With hybrid DFT (HSE06), we obtain for LiAlB14 in Imma a computed lowest direct bandgap of 2.54 eV and a computed E_g (with SOC) of 1.91 eV. Experimentally, it has a band gap of 1.82 eV (orthorhombic, single crystal, 300 K, indirect, optical absorption). With hybrid DFT (HSE06), we obtain for CaMgS2 in P4/mmm a computed lowest direct bandgap of 3.27 eV and a computed E_g (with SOC) of 3.12 eV. Calculations on Gd2Zn2SbAsO2 in P4mm with DFT (r2SCAN) yield a computed lowest direct bandgap of 0.86 eV and a computed E_g (with SOC) of 0.67 eV. Calculations on MgCdTeSe in Cc with r2SCAN+rVV10 yield a computed lowest direct bandgap of 1.97 eV and a computed E_g (with SOC) of 1.81 eV.